Computed values

[SevenNet-l3i5 (machine-learned potential)] Sn₂Sc₂Mg [P4/mbm]: cell volume V = 235.7 Å³, number of atoms in the cell = 10
[r2SCAN] PdSc₃N [Pm3̄m]: cell volume V (5 atoms) = 83.65 Å³
[PET-OMat-S+D3(BJ) (machine-learned potential)] NbKS₃ [R3m]: cell volume V (hexagonal axes, 15 atoms) = 351.6 Å³
[r2SCAN] Al₅Ag₃₈Ta₈Sc₂₉ [I4̄2m]: cell volume V = 12190 Å³, number of formula units Z = 8
[r2SCAN] CuBaTe₂ [P4/nmm]: cell volume V (Z = 2) = 248.6 Å³, volume per atom = 31.08 Å³
[PBEsol] InSc₅N₆ [C2/m]: cell volume V = 274.3 Å³, number of atoms in the cell = 24
[PBE] HfTiGe2O8 [I-4m2]: cell volume V (24 atoms) = 275.8 Å³
[r2SCAN+U+rVV10] AuCu₂F₈ [P1̄]: cell volume V (11 atoms) = 140.1 Å³
[HSE06] MgCa₂H₆ [P3̄m1]: cell volume V = 93.48 Å³, number of atoms in the cell = 9, volume per atom = 10.39 Å³
[r2SCAN] Mn5FeAs4 [P-4m2]: cell volume V = 198.8 Å³, number of atoms in the cell = 10, volume per atom = 19.88 Å³
[r2SCAN] WSr₃N₄ [Pmn2₁]: cell volume V = 310.6 Å³, number of formula units Z = 2
[vdW-DF-cx] InBN₂ [P6̄m2]: cell volume V = 56.72 Å³, number of atoms in the cell = 4
[rev-vdW-DF2] Ge₂Sc₂Te₅ [R3m]: cell volume V (hexagonal axes) = 777.9 Å³, number of atoms in the cell = 27
[AM05] InTi₂ZrB [P4/mmm]: cell volume V = 85.42 Å³, number of atoms in the cell = 5
[SevenNet-l3i5 (machine-learned potential)] Nb5W4Mo [P4/mmm]: cell volume V = 170.7 Å³, number of atoms in the cell = 10
[PBEsol] Cu₃La₃Sb₄ [I4̄3d]: cell volume V = 926.1 Å³, number of formula units Z = 4
[r2SCAN] ordered AlP₀.₅As₀.₂₅Sb₀.₂₅ [I4̄]: cell volume V = 369.1 Å³, number of atoms in the cell = 16, volume per atom = 23.07 Å³
[PBE] zinc telluride (ZnTe) [F4̄3m]: cell volume V (Z = 4) = 236.0 Å³, volume per atom = 29.50 Å³
[r2SCAN] Ga₂AgS₃Br [Cm]: cell volume V (14 atoms) = 334.3 Å³, volume per atom = 23.88 Å³
[PET-OMat-S (machine-learned potential)] CuPd₆Fe₂ [Fmmm]: cell volume V = 519.2 Å³, number of formula units Z = 4
[MACE-MPA-0 (machine-learned potential)] Mg3ZnSe4 [Cm]: cell volume V (16 atoms) = 421.9 Å³
[PBEsol] Au₃CuNi₂Pt₆Ir₄ [P1]: cell volume V (Z = 1) = 230.6 Å³
[r2SCAN] ordered PbTe₀.₂₅S₀.₂₅Se₀.₅ [I4/mmm]: cell volume V (16 atoms) = 484.0 Å³, volume per atom = 30.25 Å³
[PET-OMAD-S (machine-learned potential)] WPbCu₆Se₈ [F4̄3m]: cell volume V (Z = 4) = 1424 Å³, volume per atom = 22.24 Å³
[optB86b-vdW] Pt [Fm-3m]: cell volume V = 61.57 Å³, number of atoms in the cell = 4
[r2SCAN+U] KGe₂V₃O₉ [Cmcm]: cell volume V = 818.4 Å³, number of formula units Z = 4, volume per atom = 13.64 Å³
[HSE06] AlGa₂ScN₄ [Ama2]: cell volume V = 379.2 Å³, number of formula units Z = 4, volume per atom = 11.85 Å³
[r2SCAN] Ca₃GeSe₄ [P4/mmm]: cell volume V = 203.1 Å³, number of atoms in the cell = 8, volume per atom = 25.38 Å³
[LDA] IrNb [P4/mmm]: cell volume V = 30.66 Å³, number of formula units Z = 1
[LDA] Ga4Sb3P [P-43m]: cell volume V = 206.7 Å³, number of formula units Z = 1
[MACE-MPA-0 (machine-learned potential)] CuMn₅Ge₂ [Amm2]: cell volume V (16 atoms) = 199.7 Å³
[HSE06] ScV3O9 [P21/m]: cell volume V = 299.0 Å³, number of atoms in the cell = 26, volume per atom = 11.50 Å³